Compound	Space group	Theory	Result
Ge2NbTiZr2	P-4m2, no. 115	DFT-PBEsol	unit-cell volume 107.2 Å³; number of atoms in the cell 6
CsNaAu2	P4/mmm	MACE-MPA-0 (machine-learned potential)	unit-cell volume (4 atoms) 127.7 Å³
Fe4MnTa	P-6m2, no. 187	DFT-PBE	unit-cell volume (12 atoms) 151.9 Å³
GaPt2SiZn4	P-6, no. 174	DFT-PBEsol	unit-cell volume (Z = 3) 363.2 Å³
Ag4LaLi3	Im-3m, no. 229	PET-OMAD-S (machine-learned potential)	unit-cell volume 316.3 Å³; number of formula units Z 2
Al3CoNd3Pr5	P63mc, no. 186	DFT-PBE	unit-cell volume 690.5 Å³; number of formula units Z 2; volume per atom 28.77 Å³
BaCa2P2	P-3m1, no. 164	DFT-PBEsol	unit-cell volume (5 atoms) 149.2 Å³
NbTa2Ti	P4/mmm, no. 123	DFT (r2SCAN)	unit-cell volume 71.12 Å³; number of atoms in the cell 4